Calculated properties

Calculations on the (100) facet of Ga4Ru4Sr3 (I-43m, no. 217) (terminated by 2 Ga, with 2 Ru beneath) with r2SCAN yield a work function φ of 4.14 eV.
With r2SCAN, we obtain for WMoB2 (Pmc21) a L* of 82, a color coordinate a* of 1, a CIELAB b* of 5 and a C*_ab of 5.
Calculations on the (011) facet of Zr3SiC (Cmcm, no. 63) (terminated by 2 Zr, with Zr beneath) with r2SCAN yield a mean of the two principal surface stresses (tension positive) of 2.4 N/m.
With r²SCAN+rVV10, we obtain for C15H13Br2MnN3 (P-1, no. 2) a Pugh's ratio B/G of 2.65, a longitudinal speed of sound of 3.19 km/s, a S-wave velocity V_S of 1.60 km/s, a Debye-averaged speed of sound of 1.79 km/s, a Debye temperature θ_D of 240 K and a theoretical minimum κ_L of 0.72 W/m-K.